Simulation summary

At the r2SCAN+rVV10 shifted to the HSE06 gap level, C11H12N4O (C2/c, #15) shows a static index of refraction (electronic only) of 1.81, an electronic contribution to the dielectric constant of 3.27, a n(589 nm) of 1.87, a Δn (long-wavelength limit) of 0.069, a Δn at 589 nm of 0.074 and an Abbe value of 19.
At the r2SCAN+U shifted to the HSE06 gap level, Y2MgVO6 (P21/c, #14) shows a static index of refraction (electronic only) of 2.06, an electronic contribution to the dielectric constant of 4.23, a n(589 nm) of 2.11, a Δn (long-wavelength limit) of 0.059, a Δn at 589 nm of 0.068 and an Abbe value of 27.
At the r2SCAN shifted to the HSE06 gap level, NaNb3Cl8 (R-3m, #166) shows a static index of refraction (electronic only) of 2.35, an electronic contribution to the dielectric constant of 5.51, a n(589 nm) of 2.11, a Δn (long-wavelength limit) of 0.573, a Δn at 589 nm of 0.422 and an optical absorption edge at 1 μm⁻¹ (direct transitions only) of 1.77 eV.
At the r2SCAN+rVV10 shifted to the HSE06 gap level, C6H16Cl2N2O3 (P21) shows a static index of refraction (electronic only) of 1.63, an electronic contribution to the dielectric constant of 2.65, a n(589 nm) of 1.64, a Δn (long-wavelength limit) of 0.038, a Δn at 589 nm of 0.040 and an Abbe value of 64.